{"formula": "F6 Hg1 Sc1 Tl1", "sg": "P312", "xc": "r2SCAN", "mean Bader atomic volume of thallium [Å^3]": 32.2, "mean Bader atomic volume of mercury [Å^3]": 19.5, "mean Bader atomic volume of scandium [Å^3]": 8.2, "mean Bader atomic volume of fluorine [Å^3]": 17.1}
{"formula": "corundum (Al2O3)", "case": "F–F complex (F_O–F_O)", "xc": "HSE06", "M_tot (q = +2) [μB]": 0, "M_tot (q = 0) [μB]": 0, "M_tot (q = -2) [μB]": 0}